{"compound": "aluminum sulfide", "space_group": "R3̄c, No. 167", "method": "a learned potential, on a structure that the potential relaxed and DFT didn't", "equilibrium volume V0 from ML force field relaxation only (no DFT relaxation) [Å³/atom]": 16.93, "MLIP formation energy (MLIP-relaxed structure, no DFT relaxation) [eV/atom]": -1.293, "energy relative to competing phases from a machine-learning potential, on a geometry optimized with the potential but not with DFT [meV atom⁻¹]": 29, "measured": "Al2S3 (P61): formation enthalpy -172.9 kcal/mol (298 K, combustion microbomb calorimetry)"}